According to r2SCAN, Zr3AgZn2 in P4mm has a unit cell volume (Z = 1) of 114.8 Å³. At the r2SCAN+U level, Ba7Ni2O9 in Fm-3m shows a unit cell volume (216 atoms) of 4089 Å³. According to PBEsol, NaLiNb2Se4 in P-3m1 has a unit cell volume of 150.2 Å³, a number of formula units Z of 1 and a volume per atom of 18.78 Å³. At the PBEsol level, ZnV2O4 in I4_1/amd shows a unit cell volume (Z = 4) of 287.1 Å³.